Ba₂PrSbO₆ [R3̄], free holes | r2SCAN + SOC | Seebeck coefficient α for a doping density of 1e+18/cm³ at room temperature 784 μV K⁻¹ | Seebeck coefficient α for a doping density of 1e+19/cm³ at room temperature 586 μV K⁻¹ | Seebeck coefficient α for a doping density of 1e+20/cm³ at room temperature 388 μV K⁻¹ | Seebeck coefficient α for a doping density of 1e+21/cm³ at room temperature 192 μV K⁻¹
antiperovskite Sr₃SnO, free holes | HSE06 + SOC | Seebeck coefficient α for a doping density of 1e+19/cm³ at room temperature 77 μV K⁻¹ | Seebeck coefficient α for a doping density of 1e+20/cm³ at room temperature 38 μV K⁻¹
HP-bismuth sesquioxide [P31c], free holes | HSE06 + SOC | Seebeck coefficient α for a doping density of 1e+18/cm³ at room temperature 634 μV K⁻¹ | Seebeck coefficient α for a doping density of 1e+19/cm³ at room temperature 436 μV K⁻¹ | Seebeck coefficient α for a doping density of 1e+20/cm³ at room temperature 247 μV K⁻¹ | Seebeck coefficient α for a doping density of 1e+21/cm³ at room temperature 84 μV K⁻¹
ScCoC₂ [P4/nmm], free holes | r2SCAN + SOC (remark: The undoped crystal's own electrons and holes change the coefficient by 10 μV/K or more up to 10²⁰ per cm³ at 300 K, up to 10²¹ at 600 K and up to 10²¹ at 900 K, and the second set's often at heavier doping and lower temperature too. Those values, of which some even have their sign reversed, hang on the overlap, and on giving electrons and holes the same relaxation time. r2SCAN can close a real gap) | Seebeck coefficient α for a doping density of 1e+18/cm³ at room temperature -9 μV K⁻¹ | Seebeck coefficient α for a doping density of 1e+19/cm³ at room temperature -9 μV K⁻¹ | Seebeck coefficient α for a doping density of 1e+20/cm³ at room temperature -9 μV K⁻¹ | Seebeck coefficient α for a doping density of 1e+21/cm³ at room temperature -4 μV K⁻¹
luzonite-type In₀.₂₅Ga₀.₇₅N, n-type carriers | HSE06 + SOC | Seebeck coefficient α for a doping density of 1e+18/cm³ at room temperature -263 μV K⁻¹ | Seebeck coefficient α for a doping density of 1e+19/cm³ at room temperature -99 μV K⁻¹ | Seebeck coefficient α for a doping density of 1e+20/cm³ at room temperature -26 μV K⁻¹
cubic barium calcium tungsten oxide, free holes | HSE06 + SOC | Seebeck coefficient α for a doping density of 1e+18/cm³ at room temperature 758 μV K⁻¹ | Seebeck coefficient α for a doping density of 1e+19/cm³ at room temperature 559 μV K⁻¹ | Seebeck coefficient α for a doping density of 1e+20/cm³ at room temperature 362 μV K⁻¹ | Seebeck coefficient α for a doping density of 1e+21/cm³ at room temperature 174 μV K⁻¹
Bi4Ti3O12 [Aea2], holes | r2SCAN + SOC (remark: The holes are so heavy that they may hop rather than move in bands, which the calculation assumes) | Seebeck coefficient α for a doping density of 1e+18/cm³ at room temperature 759 μV K⁻¹ | Seebeck coefficient α for a doping density of 1e+19/cm³ at room temperature 561 μV K⁻¹ | Seebeck coefficient α for a doping density of 1e+20/cm³ at room temperature 362 μV K⁻¹ | Seebeck coefficient α for a doping density of 1e+21/cm³ at room temperature 162 μV K⁻¹
C₁₆H₁₂Ag₂N₈ [P1̄], free holes | HSE06 + SOC | Seebeck coefficient α for a doping density of 1e+18/cm³ at room temperature 590 μV K⁻¹ | Seebeck coefficient α for a doping density of 1e+19/cm³ at room temperature 393 μV K⁻¹ | Seebeck coefficient α for a doping density of 1e+20/cm³ at room temperature 206 μV K⁻¹ | Seebeck coefficient α for a doping density of 1e+21/cm³ at room temperature 64 μV K⁻¹
trithorium tetraphosphide [I4̄3d], n-type carriers | r2SCAN + SOC (remark: The undoped crystal's own electrons and holes change the coefficient by 10 μV/K or more up to 10¹⁹ per cm³ at 600 K and up to 10¹⁹ at 900 K, and the second set's often at heavier doping and lower temperature too. Those values hang on the gap, and on giving electrons and holes the same relaxation time. r2SCAN usually makes a gap too narrow. HSE06 gives these bands a gap of 0.55 eV) | Seebeck coefficient α for a doping density of 1e+18/cm³ at room temperature -416 μV K⁻¹ | Seebeck coefficient α for a doping density of 1e+19/cm³ at room temperature -225 μV K⁻¹ | Seebeck coefficient α for a doping density of 1e+20/cm³ at room temperature -76 μV K⁻¹ | Seebeck coefficient α for a doping density of 1e+21/cm³ at room temperature -26 μV K⁻¹
Sr₂VN₃ [Cmce], free holes | HSE06 + SOC | Seebeck coefficient α for a doping density of 1e+18/cm³ at room temperature 593 μV K⁻¹ | Seebeck coefficient α for a doping density of 1e+19/cm³ at room temperature 396 μV K⁻¹ | Seebeck coefficient α for a doping density of 1e+20/cm³ at room temperature 205 μV K⁻¹ | Seebeck coefficient α for a doping density of 1e+21/cm³ at room temperature 46 μV K⁻¹
Rb₂NaBiF₆ [Fm3̄m], free holes | r2SCAN + SOC (remark: The holes are so heavy that they may hop rather than move in bands, which the calculation assumes) | Seebeck coefficient α for a doping density of 1e+18/cm³ at room temperature 809 μV K⁻¹ | Seebeck coefficient α for a doping density of 1e+19/cm³ at room temperature 610 μV K⁻¹ | Seebeck coefficient α for a doping density of 1e+20/cm³ at room temperature 412 μV K⁻¹ | Seebeck coefficient α for a doping density of 1e+21/cm³ at room temperature 210 μV K⁻¹
AgMg₂InSe₄ [Cm], n-type carriers | HSE06 + SOC | Seebeck coefficient α for a doping density of 1e+18/cm³ at room temperature -266 μV K⁻¹ | Seebeck coefficient α for a doping density of 1e+19/cm³ at room temperature -102 μV K⁻¹ | Seebeck coefficient α for a doping density of 1e+20/cm³ at room temperature -28 μV K⁻¹